Calculated properties

Calculations on Pb2RuLi (space group No. 225) with SevenNet-l3i5 (machine-learned potential) yield a unit-cell volume of 320.2 Å³ and a number of formula units Z of 4.
With r²SCAN, we obtain for Mn2Rh4AlSi (space group R-3m) a cell volume (hexagonal axes, Z = 3) of 319.7 Å³.
Calculations on CoTaSi (space group No. 216) with r²SCAN yield a cell volume (12 atoms) of 174.8 Å³.
Calculations on Al2SrTe4 (space group No. 66) with r2SCAN+D3(BJ)-ATM yield a volume of the conventional unit cell (28 atoms) of 930.4 Å³ and a volume per atom of 33.23 Å³.
Calculations on Sc2SeTe2 (space group R-3m) with rVV10 yield a unit-cell volume (hexagonal axes, Z = 3) of 420.7 Å³.
With r²SCAN, we obtain for InHgAsSe (space group No. 8) a conventional cell volume (Z = 2) of 232.1 Å³.
Calculations on Ti2ZrBaO7 (space group No. 5) with MACE-MPA-0+D3(BJ) (machine-learned potential) yield a volume of the unit cell of 344.8 Å³ and a number of atoms in the cell of 22.
With r²SCAN, we obtain for GaZnSbS (space group No. 160) a unit-cell volume (hexagonal axes, Z = 3) of 293.7 Å³.
Calculations on rock-salt LaSe with SevenNet-l3i5 (machine-learned potential) yield a cell volume V (8 atoms) of 227.5 Å³ and a volume per atom of 28.43 Å³.
Calculations on periclase (MgO) with PW91 yield a cell volume V of 76.34 Å³, a number of formula units Z of 4 and a volume per atom of 9.543 Å³.
With SevenNet-0 (machine-learned potential), we obtain for Ti2Ba3O7 (space group No. 42) a volume of the conventional unit cell of 718.5 Å³, a number of atoms in the cell of 48 and a volume per atom of 14.97 Å³.
With LDA, we obtain for Mg2BaSb2 (space group No. 164) a volume of the conventional unit cell (Z = 1) of 153.7 Å³.